Simulation summary

crystal, space group, system, theory, calculated band gap Eg [eV], observed
orthorhombic F2 Se3 Sn1 Sr2, Pnma, -, HSE06, 2.47, F2 Se3 Sn1 Sr2 (orthorhombic): band gap = 2.24 eV
BeGeAs2, I-42d, -, HSE06+D3, 1.21, -
trigonal Ag1 Au1 Pd1 Sn1(11-20) surface, P3m1, thickness t = 7.7 Å, HSE03, 0.00, -
BaAg2SnS4, I222, on the r2SCAN structure, HISS, 1.84, "band gap = 1.88 eV (orthorhombic, single crystal)"